Calculated properties

Q: What does r²SCAN+SOC give for p-type carriers in Ba3Tb2O5Cl2 (I4/mmm)?
A: The thermoelectric power (TEP) at 600 K with doping of 1e+18 per cubic centimetre is 667 μV/K, the thermoelectric power (TEP) at 600 K with doping of 1e+19 per cubic centimetre is 469 μV/K, the thermoelectric power (TEP) at 600 K with doping of 1e+20 per cubic centimetre is 278 μV/K and the thermoelectric power (TEP) at 600 K with doping of 1e+21 per cubic centimetre is 135 μV/K.

Q: What does PBEsol give for ScTi2W (Fm-3m)?
A: The calculated density is 7.90 g/cm^3, the formation energy with respect to competing phases is 163 meV/atom and the density of states at the Fermi level is 1.82 per eV per atom.

Task: estimate the HSE06 result for a Mn-for-Zn substitution in wurtzite ZnO.
Answer: double donor level (+2/+1) above Ev 0.10 eV, double donor level (+2/+1) below Ec 2.43 eV, donor level (+1/0) above Ev 1.03 eV and donor ionization energy (+1/0) 1.49 eV

Q: What does r²SCAN give for CrIr2Zn2 (I4/mmm)?
A: The CIELAB lightness L* is 82, the color coordinate a* is 0.00, the CIELAB yellow-blue coordinate b* is 2 and the chroma C* is 2.

Task: estimate the r²SCAN result for VRhSb (F-43m).
Answer: lowest zone-center optical phonon frequency (negative if imaginary) 200.3 1/cm

Q: What does HSE06 give for MgSrZn2O4 (I-42m)?
A: The calculated minimum direct energy gap is 3.366 eV.

Q: What does r²SCAN give for RuRhCuGe (F-43m)?
A: The ωp is 5.64 eV, the root mean square (RMS) electron velocity on the Fermi surface is 3.87 ×10⁵ m/s and the ρ0 × λ is 7.04 ×10⁻¹⁶ Ω m².

Q: What does HSE06+SOC give for PbS3 (P2_1/m)?
A: The smallest eigenvalue of the σ/τ tensor at zero doping and 300 K is 3.9e-06 ×10¹⁸ per Ω m s, the smallest eigenvalue of the σ/τ tensor at zero doping and 600 K is 0.0031 ×10¹⁸ per Ω m s and the smallest eigenvalue of the σ/τ tensor at zero doping and 900 K is 0.037 ×10¹⁸ per Ω m s.

Q: What does r²SCAN and r²SCAN+rVV10 give for Sr5SnSe6 (C2/m)?
A: The ε∞ is 5.71, the ionic part of the relative permittivity is 13.6, the n is 2.39, the double refraction is 0.004, the reflectance in the transparent region below the gap is 0.168 and the electronic polarizability is 52.5 Å³ per formula unit.

Task: estimate the PBEsol result for the (11-20) surface plane of CaLa2ZrO6 (R-3) (slab thickness = 6.0 Å) (remark: doubtful: this method may have relaxed the cell to another structure than the given one).
Answer: surface EA 2.07 eV

Q: What does r²SCAN give for Y2Sc2CBi2 (I4/mmm)?
A: The principal EFG component Vzz at the C site is 0.82 ×10²¹ V/m², the EFG asymmetry parameter η at the C site is 0.00, the principal EFG component Vzz at the Bi site is 1.69 ×10²¹ V/m², the EFG asymmetry parameter η at the Bi site is 0.00, the magnitude of CQ(Bi) is 17.2 MHz and the maximum bismuth nuclear quadrupole resonance (NQR) frequency is 2.87 MHz.

Task: estimate the PBEsol result for CoIn2Ni2 (I4mm).
Answer: volume per atom 14.0 Å3/atom